Computed values

Task: estimate the HSE06+SOC result for hole carriers in cubic MgHg3Se4 in P-43m.
Answer: Seebeck coefficient (1e+18 cm⁻³ doping, 900 K) 108 μV K⁻¹, Seebeck coefficient (1e+19 cm⁻³ doping, 900 K) 468 μV K⁻¹, Seebeck coefficient (1e+20 cm⁻³ doping, 900 K) 289 μV K⁻¹ and Seebeck coefficient (1e+21 cm⁻³ doping, 900 K) 135 μV K⁻¹

Q: What does r2SCAN+SOC give for mobile electrons in hexagonal Mo2Se3S in P-6m2 (remark: The undoped crystal's own electrons and holes change the coefficient by 10 μV/K or more up to 10¹⁸ per cm³ at 600 K and up to 10¹⁹ at 900 K, and the second set's often at heavier doping and lower temperature too. Those values hang on the gap, and on giving electrons and holes the same relaxation time. r2SCAN usually makes a gap too narrow)?
A: The Seebeck coefficient (1e+18 cm⁻³ doping, 900 K) is -61 μV K⁻¹, the Seebeck coefficient (1e+19 cm⁻³ doping, 900 K) is -192 μV K⁻¹, the Seebeck coefficient (1e+20 cm⁻³ doping, 900 K) is -173 μV K⁻¹ and the Seebeck coefficient (1e+21 cm⁻³ doping, 900 K) is -36 μV K⁻¹.

Q: What does r2SCAN+SOC give for electrons in Sr2YNbO6 in P21/c?
A: The Seebeck coefficient (1e+18 cm⁻³ doping, 900 K) is -771 μV K⁻¹, the Seebeck coefficient (1e+19 cm⁻³ doping, 900 K) is -573 μV K⁻¹, the Seebeck coefficient (1e+20 cm⁻³ doping, 900 K) is -377 μV K⁻¹ and the Seebeck coefficient (1e+21 cm⁻³ doping, 900 K) is -190 μV K⁻¹.

Q: What does HSE06+SOC give for mobile electrons in monoclinic ZnGe(PO4)2 in C2/m?
A: The Seebeck coefficient (1e+18 cm⁻³ doping, 900 K) is -533 μV K⁻¹, the Seebeck coefficient (1e+19 cm⁻³ doping, 900 K) is -336 μV K⁻¹ and the Seebeck coefficient (1e+20 cm⁻³ doping, 900 K) is -155 μV K⁻¹.

Task: estimate the r2SCAN+SOC result for electrons in C6H18O8P2Zn in C2/c.
Answer: Seebeck coefficient (1e+18 cm⁻³ doping, 900 K) -657 μV K⁻¹, Seebeck coefficient (1e+19 cm⁻³ doping, 900 K) -459 μV K⁻¹, Seebeck coefficient (1e+20 cm⁻³ doping, 900 K) -260 μV K⁻¹ and Seebeck coefficient (1e+21 cm⁻³ doping, 900 K) -65 μV K⁻¹

Task: estimate the r2SCAN+SOC result for hole carriers in triclinic Sr5Mo2N7 in P-1 (remark: The undoped crystal's own electrons and holes change the coefficient by 10 μV/K or more up to 10¹⁸ per cm³ at 900 K, and the second set's often at heavier doping and lower temperature too. Those values hang on the gap, and on giving electrons and holes the same relaxation time. r2SCAN usually makes a gap too narrow. HSE06 gives these bands a gap of 2.09 eV; The holes are so heavy that they may hop rather than move in bands, which the calculation assumes).
Answer: Seebeck coefficient (1e+18 cm⁻³ doping, 900 K) 575 μV K⁻¹, Seebeck coefficient (1e+19 cm⁻³ doping, 900 K) 504 μV K⁻¹, Seebeck coefficient (1e+20 cm⁻³ doping, 900 K) 305 μV K⁻¹ and Seebeck coefficient (1e+21 cm⁻³ doping, 900 K) 86 μV K⁻¹

Task: estimate the r2SCAN+SOC result for mobile electrons in monoclinic BaS2 in C2/c.
Answer: Seebeck coefficient (1e+18 cm⁻³ doping, 900 K) -769 μV K⁻¹, Seebeck coefficient (1e+19 cm⁻³ doping, 900 K) -570 μV K⁻¹, Seebeck coefficient (1e+20 cm⁻³ doping, 900 K) -372 μV K⁻¹ and Seebeck coefficient (1e+21 cm⁻³ doping, 900 K) -169 μV K⁻¹

Task: estimate the r2SCAN+SOC result for electrons in HoMgIn in P-62m (remark: The undoped crystal's own electrons and holes change the coefficient by 10 μV/K or more up to 10²¹ per cm³ at 300 K, up to 10²¹ at 600 K and up to 10²¹ at 900 K, and the second set's often at heavier doping and lower temperature too. Those values hang on the overlap, and on giving electrons and holes the same relaxation time. r2SCAN can close a real gap. In the DFT code and without spin-orbit coupling, HSE06 gives these bands no gap).
Answer: Seebeck coefficient (1e+18 cm⁻³ doping, 900 K) -28 μV K⁻¹, Seebeck coefficient (1e+19 cm⁻³ doping, 900 K) -28 μV K⁻¹, Seebeck coefficient (1e+20 cm⁻³ doping, 900 K) -30 μV K⁻¹ and Seebeck coefficient (1e+21 cm⁻³ doping, 900 K) -40 μV K⁻¹

Task: estimate the r2SCAN+SOC result for mobile electrons in tetragonal CaZnSbF in P4/nmm (remark: The undoped crystal's own electrons and holes change the coefficient by 10 μV/K or more up to 10¹⁸ per cm³ at 600 K and up to 10¹⁹ at 900 K, and the second set's often at heavier doping and lower temperature too. Those values hang on the gap, and on giving electrons and holes the same relaxation time. r2SCAN usually makes a gap too narrow. HSE06 gives these bands a gap of 0.76 eV).
Answer: Seebeck coefficient (1e+18 cm⁻³ doping, 900 K) -73 μV K⁻¹, Seebeck coefficient (1e+19 cm⁻³ doping, 900 K) -181 μV K⁻¹ and Seebeck coefficient (1e+20 cm⁻³ doping, 900 K) -116 μV K⁻¹

Q: What does r2SCAN+SOC give for mobile electrons in tetragonal CuAuIn2Se4 in I-42m (remark: The undoped crystal's own electrons and holes change the coefficient by 10 μV/K or more up to 10¹⁸ per cm³ at 300 K, up to 10¹⁹ at 600 K and up to 10¹⁹ at 900 K, and the second set's often at heavier doping and lower temperature too. Those values hang on the gap, and on giving electrons and holes the same relaxation time. r2SCAN usually makes a gap too narrow. HSE06 gives these bands a gap of 0.22 eV)?
A: The Seebeck coefficient (1e+18 cm⁻³ doping, 900 K) is -28 μV K⁻¹, the Seebeck coefficient (1e+19 cm⁻³ doping, 900 K) is -46 μV K⁻¹ and the Seebeck coefficient (1e+20 cm⁻³ doping, 900 K) is -90 μV K⁻¹.

Q: What does HSE06+SOC give for hole carriers in monoclinic BiIn3S6 in P21/m?
A: The Seebeck coefficient (1e+18 cm⁻³ doping, 900 K) is 732 μV K⁻¹, the Seebeck coefficient (1e+19 cm⁻³ doping, 900 K) is 534 μV K⁻¹, the Seebeck coefficient (1e+20 cm⁻³ doping, 900 K) is 338 μV K⁻¹ and the Seebeck coefficient (1e+21 cm⁻³ doping, 900 K) is 166 μV K⁻¹.

Task: estimate the HSE06+SOC result for hole carriers in triclinic AuPS4 in P-1.
Answer: Seebeck coefficient (1e+18 cm⁻³ doping, 900 K) 674 μV K⁻¹, Seebeck coefficient (1e+19 cm⁻³ doping, 900 K) 476 μV K⁻¹, Seebeck coefficient (1e+20 cm⁻³ doping, 900 K) 281 μV K⁻¹ and Seebeck coefficient (1e+21 cm⁻³ doping, 900 K) 106 μV K⁻¹